According to r2SCAN meta-GGA, a-Fe–Co–B–P (57 at.% Fe, 10 at.% Co, 20 at.% B and 13 at.% P) (remark: a learned potential made the glass) has a phonon entropy at room temperature of 2.89 k_B per atom and a zero-point energy of 51.9 meV atom⁻¹. According to r2SCAN+rVV10, melt-quenched amorphous SiC (atomic ratio Si:C = 73:27, density 2.321 g/cm³) (remark: a learned potential made the glass) has a phonon entropy at room temperature of 1.89 k_B per atom and a zero-point energy of 77.8 meV atom⁻¹. According to r2SCAN meta-GGA, a-Ni–Cu–P (51 at.% Ni, 30 at.% Cu and 19 at.% P) (remark: a learned potential made the glass) has a phonon entropy at room temperature of 3.63 k_B per atom and a zero-point energy of 37.8 meV atom⁻¹. According to r2SCAN+rVV10, melt-quenched amorphous TaSrO$_x$ (Ta:Sr = 61:39) (remark: a learned potential made the glass) has a phonon entropy at room temperature of 2.74 k_B per atom and a zero-point energy of 65.4 meV atom⁻¹. According to r2SCAN+rVV10, amorphous Ge8Se72Te20 (remark: a learned potential made the glass) has a phonon entropy at room temperature of 5.41 k_B per atom and a zero-point energy of 23.3 meV atom⁻¹. According to r2SCAN+rVV10, melt-quenched amorphous Ga-In-Sn-O (cation ratio Ga:In:Sn = 37:32:31) (remark: a learned potential made the glass) has a phonon entropy at room temperature of 2.45 k_B per atom and a zero-point energy of 67.1 meV atom⁻¹. According to r2SCAN+rVV10, melt-quenched amorphous AlZrO$_x$ (Al:Zr = 80:20) (remark: a learned potential made the glass) has a phonon entropy at room temperature of 1.71 k_B per atom and a zero-point energy of 86.0 meV atom⁻¹. According to r2SCAN+rVV10, amorphous B70Si22Na8 oxide (remark: a learned potential made the glass) has a phonon entropy at room temperature of 1.68 k_B per atom and a zero-point energy of 121 meV atom⁻¹. According to r2SCAN+rVV10, melt-quenched amorphous InAlSiSnO$_x$ (In:Al:Si:Sn = 68:20:6:6) (remark: a learned potential made the glass) has a phonon entropy at room temperature of 2.39 k_B per atom and a zero-point energy of 69.5 meV atom⁻¹. At the r2SCAN+rVV10 level, melt-quenched amorphous Ge–Te–S (40 at.% Ge, 43 at.% Te and 17 at.% S) (remark: a learned potential made the glass) shows a phonon entropy at room temperature of 5.06 k_B per atom and a zero-point energy of 25.8 meV atom⁻¹. At the r2SCAN+rVV10 level, melt-quenched amorphous TiGeTaO$_x$ (Ti:Ge:Ta = 46:33:21) (remark: a learned potential made the glass) shows a phonon entropy at room temperature of 2.23 k_B per atom and a zero-point energy of 75.9 meV atom⁻¹. According to r2SCAN+rVV10, amorphous Si90Al10 oxynitride with 90% N (remark: a learned potential made the glass) has a phonon entropy at room temperature of 1.23 k_B per atom and a zero-point energy of 110 meV atom⁻¹. At the r2SCAN+rVV10 level, amorphous Ti64Si36 oxide (remark: a learned potential made the glass) shows a phonon entropy at room temperature of 1.92 k_B per atom and a zero-point energy of 85.8 meV atom⁻¹. At the r2SCAN+rVV10 level, melt-quenched amorphous ZrZnO$_x$ (Zr:Zn = 63:37) (remark: a learned potential made the glass) shows a phonon entropy at room temperature of 2.43 k_B per atom and a zero-point energy of 64.6 meV atom⁻¹. At the r2SCAN+rVV10 level, amorphous Sb11Te59Se30 (remark: a learned potential made the glass) shows a phonon entropy at room temperature of 5.98 k_B per atom and a zero-point energy of 18.1 meV atom⁻¹. According to r2SCAN+rVV10, melt-quenched amorphous lanthanum aluminum oxide (La$_{0.84}$Al$_{0.16}$O$_{1.5}$) (remark: a learned potential made the glass) has a phonon entropy at room temperature of 3.04 k_B per atom and a zero-point energy of 53.8 meV atom⁻¹.